crystal	symmetry	theory	result
BaInSb	P3m1	r2SCAN+rVV10	unit-cell volume (3 atoms) 107.3 Å³
CdCu2Sr	R-3m	SCAN	unit cell volume (hexagonal axes) 268.6 Å³; number of atoms in the cell 12; volume per atom 22.38 Å³
AgKCsAs	Ama2	SevenNet-0 (machine-learned potential)	unit cell volume 566.3 Å³; number of atoms in the cell 16; volume per atom 35.39 Å³
NbMg2EuN4	Fmm2	r²SCAN	unit cell volume (Z = 4) 428.8 Å³